Q: What does r2SCAN+D3(BJ) give for Pt$_{3}$SSe$_{5}$ in #157?
A: The volume of the conventional unit cell (Z = 1) is 185.6 Å³.

Task: estimate the DFT-PBE result for TiRh$_{3}$ in #221.
Answer: volume of the conventional unit cell (Z = 1) 56.99 Å³

Q: What does DFT-r2SCAN give for CaBiSbO$_{4}$ in #8?
A: The volume of the conventional unit cell is 235.0 Å³ and the number of formula units Z is 2.

Task: estimate the DFT-PBEsol result for TiMn$_{6}$Al$_{3}$As$_{3}$ in #187.
Answer: volume of the conventional unit cell (13 atoms) 175.8 Å³ and volume per atom 13.52 Å³